First-principles data

According to WC, a sheet of Al6TeSe5 has an ionisation energy of 5.3 eV.

According to r2SCAN+rVV10, the (100) face of Cs2ZrSnTe4 (cesium zirconium tin telluride) in Pbcm has a surface ionisation energy of 3.9 eV.

According to HSE06, the (101) face of K2NaGaP2 (potassium sodium gallium phosphide) in Ibam (outermost layer P, subsurface K2NaGa, from the bulk band edges) has a surface ionisation energy of 3.8 eV.

At the LDA level, the (11-20) face of Sr2AuN (strontium gold nitride) in R3m (7.6 Å film) shows a surface ionisation energy of 2.3 eV.

At the LDA level, a slab model of the (100) surface of Br2 H1 Tl1 (about 7 Å thick (on the ordered crystal's own axes), with I for the outermost Br) shows an ionisation energy of 6.0 eV.

According to HSE06, the (100) face of H8 O8 Pt1 Sr2 in P2_1/c (outermost layer H, subsurface O, H and O, from the bulk band edges) has a surface ionisation energy of 6.2 eV.

According to r2SCAN, the (011) surface of SrCuScTe2S in Cmcm (ending in Cu over Te, from the bulk band edges) has a surface ionisation energy of 5.0 eV.

At the r2SCAN level, the (001) face of GdFeO3-type YTiO3 (outermost layer 2 O, subsurface O, from the bulk band edges) shows a surface ionisation energy of 2.8 eV.